DFT results

Compound; Symmetry; Functional; CIELAB lightness L*; CIE a*; CIELAB b* (+ yellow, − blue); C*_ab
Ba6Mg5Zn; Cmmm; r2SCAN; 79; -5; 4; 7